Simulation summary

[r2SCAN meta-GGA] Mg3La3Cu3As2P4 (Cm): unit cell volume (30 atoms) = 634.7 Å³
[rev-vdW-DF2] molybdenum vanadium titanium selenide (MoVTi₂Se₈) (#10): unit cell volume (12 atoms) = 246.9 Å³
[r2SCAN meta-GGA] Ta4FeGe (P4/mcc): unit cell volume = 196.0 Å³, number of formula units Z = 2
[BEEF-vdW] lithium lanthanum bismuth telluride (Li₂LaBiTe₄) (#10): cell volume (8 atoms) = 251.0 Å³, volume per atom = 31.38 Å³
[r2SCAN meta-GGA] Zr-Ti-Mn compound Zr₃TiMn₈ (#156): volume of the conventional unit cell (12 atoms) = 192.7 Å³
[r2SCAN+rVV10] NiTe₂O₆F₂ (#147): unit cell volume = 140.2 Å³, number of formula units Z = 1, volume per atom = 12.74 Å³
[revPBE+D3] monoclinic HfO₂: cell volume (12 atoms) = 139.6 Å³
[HSE06+D3] MgCu2-type CeAl₂: unit cell volume = 498.7 Å³, number of atoms in the cell = 24
[SevenNet-l3i5 (machine-learned potential)] yttrium tantalum sulfide (YTaS₄) (#15): unit cell volume (24 atoms) = 528.6 Å³
[r2SCAN+U] manganese iron oxide (Mn₂₃FeO₃₂) (#2): unit cell volume = 632.2 Å³, number of formula units Z = 1, volume per atom = 11.29 Å³
[HSE06 hybrid DFT] Sc4PtCo2Ga (R-3m): unit-cell volume (hexagonal axes, 24 atoms) = 419.9 Å³
[r2SCAN+D4] C₇H₅NTe₅ (#2): conventional cell volume = 621.9 Å³, number of formula units Z = 2